Computed values

Task: estimate the SevenNet-0 (machine-learned potential) result for t-Bi2Pt.
Answer: conventional cell volume 245.9 Å³ and number of atoms in the cell 9

Task: estimate the DFT (r2SCAN) result for Mn8Zn7Mg20O35 [R-3].
Answer: unit-cell volume (hexagonal axes, Z = 3) 2041 Å³

Q: What does DFT (PBEsol) give for Cu3Mg2O5 [Imm2]?
A: The conventional cell volume is 228.0 Å³ and the number of formula units Z is 2.

Task: estimate the DFT (PBE) result for Rb3VS4 [I-43m].
Answer: unit cell volume (16 atoms) 523.2 Å³

Q: What does OFR2 give for TiScBa2O6 [Fm-3m] (remark: doubtful)?
A: The cell volume V (40 atoms) is 537.5 Å³.

Task: estimate the DFT (PBEsol) result for Eu2O2Se [P-3m1].
Answer: volume of the unit cell 89.79 Å³ and number of atoms in the cell 5

Task: estimate the r2SCAN+U result for MoSb2O6 [Fmm2].
Answer: volume of the conventional unit cell 521.3 Å³ and number of formula units Z 4

Task: estimate the DFT (LDA) result for C54 TiSi2.
Answer: unit cell volume (Z = 8) 326.0 Å³